Calculated properties

crystal & space group & theory & result \\
\hline
orthorhombic V$_2$AlO$_5$ & Cmcm & PBE+U & unit cell volume 353.3 Å³; number of formula units Z 4 \\
rhombohedral MgGeO$_3$ & R32 & MACE-MPA-0 (machine-learned potential) & unit cell volume (hexagonal axes) 300.6 Å³; number of formula units Z 6; volume per atom 10.02 Å³ \\